1. Co5PtCu (I4mm): DFT-r2SCAN cell volume (14 atoms) 164.8 Å³
2. ordered YSc0.5Al0.5N2 (R-3m): DFT (LDA) unit-cell volume (hexagonal axes) 281.1 Å³, number of atoms in the cell 24, volume per atom 11.71 Å³
3. HoNi2Ge2 (I4/mmm): SevenNet-l3i5 (machine-learned potential) (remark: not the ground state) conventional cell volume 160.8 Å³, number of formula units Z 2
4. Pb4Mg3Se2Te5 (R3m): PET-MAD-S 1.6+D3(BJ) (machine-learned potential) unit cell volume (hexagonal axes) 1583 Å³, number of formula units Z 3
5. rutile-type tungsten(IV) oxide: PBE+D3(BJ) unit cell volume 67.03 Å³, number of atoms in the cell 6, volume per atom 11.17 Å³
6. YAu2Ga2 (I4/mmm): DFT-r2SCAN volume of the conventional unit cell 197.0 Å³, number of atoms in the cell 10
7. ilmenite NaBiO3 (R-3): DFT-r2SCAN volume of the unit cell (hexagonal axes) 429.9 Å³, number of atoms in the cell 30, volume per atom 14.33 Å³
8. Fe2Pt3Mn3 (P-4m2): PET-OMat-S (machine-learned potential) (remark: not the ground state) unit cell volume (Z = 1) 109.3 Å³
9. CoCuPt8 (Cmmm): PET-OMat-S (machine-learned potential) volume of the conventional unit cell 296.4 Å³, number of atoms in the cell 20, volume per atom 14.82 Å³
10. ZrAuLi2 (Pmm2): MS2 volume of the conventional unit cell (Z = 1) 71.57 Å³
11. HfRuGa5 (P4/mmm): DFT-r2SCAN volume of the conventional unit cell (Z = 1) 116.8 Å³, volume per atom 16.69 Å³
12. VPt2Si3 (Pmc2_1): DFT-r2SCAN cell volume (Z = 2) 171.5 Å³
13. CdZn3Se3Te (Cm): Stillinger-Weber (force field) cell volume (16 atoms) 405.5 Å³
14. ullmannite-type IrBiSe: DFT-r2SCAN volume of the conventional unit cell 255.4 Å³, number of formula units Z 4
15. KTlZnSiTe4 (I222): DFT-HSE06 volume of the conventional unit cell (Z = 2) 508.3 Å³, volume per atom 31.77 Å³
16. UFe2Al10 (Cmcm): DFT-r2SCAN conventional cell volume (Z = 4) 798.2 Å³, volume per atom 15.35 Å³
17. scandium(III) oxide (R-3c): DFT-PBEsol cell volume V (hexagonal axes, Z = 6) 345.2 Å³
18. ScAuZn2 (Fm-3m): DFT-r2SCAN unit cell volume 256.8 Å³, number of formula units Z 4
19. BaHfPb2O6 (P4mm): DFT-PBEsol cell volume (10 atoms) 149.5 Å³, volume per atom 14.95 Å³
20. Ga3Al5N3As5 (Cm): PET-OMat-S (machine-learned potential) cell volume V 607.9 Å³, number of formula units Z 2
21. Ti3Mn (Cmmm): DFT-PBE unit-cell volume (Z = 2) 122.6 Å³, volume per atom 15.33 Å³
22. corundum-type indium sesquioxide (R-3c): DFT-PBE conventional cell volume (hexagonal axes) 397.5 Å³, number of atoms in the cell 30, volume per atom 13.25 Å³
23. V10Fe (C2/m): DFT-HSE06 unit cell volume 279.0 Å³, number of atoms in the cell 22, volume per atom 12.68 Å³
24. CaCd(AsO4)(OH) (P2_12_12_1): DFT-r2SCAN unit cell volume (36 atoms) 446.8 Å³, volume per atom 12.41 Å³
25. CaBeI4 (Pmn2_1): r2SCAN+rVV10 unit-cell volume 439.6 Å³, number of formula units Z 2
26. InV2Cl6 (P-31m): DFT-r2SCAN unit cell volume (9 atoms) 236.2 Å³
27. spinel iron thiochromite: PET-OMat-S (machine-learned potential) unit cell volume (56 atoms) 992.2 Å³
28. SnSi5C2 (P-42m): DFT-PBE unit-cell volume 129.1 Å³, number of formula units Z 1
29. SrAg2Zn2 (P4/nmm): DFT-r2SCAN unit-cell volume (10 atoms) 217.0 Å³, volume per atom 21.70 Å³
30. ordered InAs0.5Sb0.5 (P-4m2): PBE+D3 unit cell volume 259.9 Å³, number of atoms in the cell 8
31. hafnium disulphide (P6_3/mmc): PBE+D3(BJ) unit-cell volume (Z = 2) 128.3 Å³
32. HfZrN2 (P4/nmm): PET-MAD-S 1.6 (machine-learned potential) cell volume (16 atoms) 190.3 Å³